{"formula": "GaInPAs", "sg": "P3m1", "xc": "r2SCAN meta-GGA", "lattice constant a [Å]": 4.077, "lattice constant c [Å]": 20.23, "density [g/cm³]": 4.969, "mean distance to the nearest neighbour [Å]": 2.470}